{"compound": "CoPd2Te6 (cobalt palladium telluride)", "space_group": "#162", "method": "r2SCAN+rVV10", "states at the Fermi level [per eV per atom]": 0.34}
{"compound": "InBSb2", "space_group": "P-4m2", "system": "-2% uniaxial strain along [100]", "method": "DFT-r2SCAN", "lattice constant c [Å]": 12.34, "density [g/cm³]": 5.988, "mean distance to the nearest neighbour [Å]": 2.510, "shortest distance from B to its first shell of neighbours [Å]": 2.361, "longest distance from B to its first shell of neighbours [Å]": 2.394, "mean transverse strain [%]": 0.557}
{"compound": "Pr2RhNpO8 (praseodymium rhodium neptunium oxide)", "space_group": "#2", "method": "DFT-r2SCAN", "electron mass (at 4° from c) [m_e]": 2.5, "electron mass (at 5° from [1−10]) [m_e]": 4.3, "electron mass (at 23° from [11−1]) [m_e]": 41}
{"compound": "HgCd2STe2", "space_group": "#119", "method": "DFT-r2SCAN", "lowest optical phonon at the zone centre (negative if imaginary) [cm⁻¹]": 20.40, "mean lattice thermal conductivity at 300 K [W/(m K)]": 1.159, "lattice thermal conductivity across the c axis at 300 K [W/(m K)]": 1.326, "mean lattice thermal conductivity at 300 K with a single isotope of each element [W/(m K)]": 1.167}
{"compound": "MoGa2Si (molybdenum gallium silicide)", "space_group": "#63", "method": "DFT-r2SCAN", "density [g/cm³]": 6.77, "cohesive energy [eV/atom]": 4.11, "states at Fermi level [per eV per atom]": 0.36}
{"compound": "amorphous hafnium strontium oxynitride (Hf0.9Sr0.1O1.453N0.298)", "method": "r2SCAN with HSE06's shift", "remark": "a learned potential made the glass", "calculated Tauc gap [eV]": 4.154, "refractive index at 633 nm": 2.168}
{"compound": "AuSbO4", "space_group": "#9", "method": "DFT-r2SCAN", "energy above hull [meV/atom]": 78, "cohesive energy [eV/atom]": 3.70, "density [g/cm³]": 8.73, "formation energy with spin-orbit coupling [eV/atom]": -0.817}
{"compound": "Li2ZnGeS4", "space_group": "Pna21", "method": "r2SCAN shifted to the HSE06 gap", "refractive index at 589 nm (along a)": 2.24, "refractive index at 589 nm (along b)": 2.21, "refractive index at 589 nm (along c)": 2.24}